DFT (PBEsol) run on Ti₂N₂O (Cc) finished: conventional cell volume (20 atoms) = 206.4 Å³
HSE06 hybrid DFT run on ZrOS (P213) finished: volume of the unit cell = 185.3 Å³, number of atoms in the cell = 12, volume per atom = 15.44 Å³
SCAN run on LiY2Ru (P4/mbm) finished: unit cell volume = 337.9 Å³, number of formula units Z = 4
SevenNet-0 (machine-learned potential) run on Li₂CdGeSe₂Te₂ (Fmm2) finished: unit-cell volume (32 atoms) = 913.7 Å³, volume per atom = 28.55 Å³
HSE06 hybrid DFT run on MgGa₂SiN₄ (Pmn2₁) finished: unit-cell volume = 175.4 Å³, number of formula units Z = 2
r²SCAN+rVV10 run on CsScO(CN2) (P4/nmm) finished: unit cell volume = 234.5 Å³, number of formula units Z = 2, volume per atom = 19.54 Å³
CHGNet 0.3.0 (machine-learned potential) run on Al₂O₃ (alumina) (Pna2₁) finished: cell volume (40 atoms) = 371.2 Å³
r2SCAN meta-GGA run on CuZr2MoN4 (P1) finished: volume of the conventional unit cell (64 atoms) = 789.8 Å³, volume per atom = 12.34 Å³